| crystal | symmetry | system | functional | result |
|---|---|---|---|---|
| C₁₂H₁₂N₂O₄ | #2 | - | r2SCAN+rVV10 | average electron effective mass 6.00 m_0 |
| In₂N₂Sr | #194 | - | DFT-r2SCAN | linear pressure coefficient of E_g 59.8 meV/GPa; theoretical band gap volume deformation potential -5.89 eV; theoretical dE_g^dir/d ln V -5.89 eV; bulk modulus 98.5 GPa |
| As₄Ga₂MgSn | #121 | Mg-on-Ga antisite, Δμ at the growth limit of lowest defect ΔH_f | r2SCAN+rVV10 with HSE06 band edges | formation energy in the 0 charge state with the Fermi level at the valence band maximum 0.87 eV; formation energy in the -1 charge state with the Fermi level at the valence band maximum 0.90 eV |
| CoMn₅O₁₂ | #12 | T/K = 300 | r2SCAN+U+rVV10 | median v_g of heat-carrying phonons along the κ_max direction 4.4 km s⁻¹; median τ of heat-carrying phonons along the κ_max direction 15 ps |